Calculated properties

formula & space group & method & remark & result \\
\hline
Rb$_{2}$CuBr$_{3}$Cl & Amm2, #38 & r2SCAN & not the ground state & conventional cell volume 510.8 Å³; number of atoms in the cell 14 \\
SrW$_{2}$O$_{6}$ & C2/m, #12 & r2SCAN & - & unit cell volume 254.1 Å³; number of formula units Z 2; volume per atom 14.12 Å³ \\
IrMoO$_{5}$ & P-1, #2 & r2SCAN+rVV10 & - & unit cell volume (42 atoms) 471.7 Å³ \\
La6Ir3Ga & P21/m & r2SCAN & - & cell volume V 599.4 Å³; number of atoms in the cell 20; volume per atom 29.97 Å³ \\
V$_{3}$Fe$_{5}$Zn$_{2}$ & Cm, #8 & r2SCAN & - & unit-cell volume 757.2 Å³; number of formula units Z 6; volume per atom 12.62 Å³ \\
orthorhombic CoSe$_{2}$ & Pnnm, #58 & r2SCAN & - & unit-cell volume 102.0 Å³; number of formula units Z 2; volume per atom 17.00 Å³ \\
1T-PtS2 & P-3m1 & vdW-DF3-opt2 & - & conventional cell volume 54.03 Å³; number of atoms in the cell 3; volume per atom 18.01 Å³ \\
Zr4Al2CO & P312 & MACE-MPA-0 (machine-learned potential) & - & unit cell volume 403.8 Å³; number of formula units Z 3; volume per atom 16.82 Å³ \\
ScBeAsS & P3m1, #156 & r2SCAN+rVV10 & - & unit cell volume (Z = 1) 71.56 Å³; volume per atom 17.89 Å³ \\
NbMoS$_{4}$ & Pmn2$_{1}$, #31 & PBE & - & volume of the unit cell 224.9 Å³; number of atoms in the cell 12; volume per atom 18.74 Å³ \\
ScRu3Si2 & P6/mmm & r2SCAN+rVV10 & - & cell volume (6 atoms) 91.74 Å³ \\
ZrRuF8 & Cccm & r2SCAN+rVV10 & - & volume of the unit cell (40 atoms) 557.6 Å³ \\